{"formula": "NZP-type RbZr₂(PO₄)₃", "case": "O-site Cl, Wyckoff position 36f (0.05, 0.21, 0.2), at the chemical potential limit most favorable to the defect", "xc": "r²SCAN with HSE06 band edges", "defect formation energy with EF halfway between the VBM and CBM [eV]": 1.27}
{"formula": "KAuNpTe₃", "sg": "Cmcm, orthorhombic", "xc": "r²SCAN+rVV10", "E_coh [eV per atom]": 3.84, "volumetric mass density [g/cm³]": 7.44, "E_form (SOC) [eV per atom]": -0.963}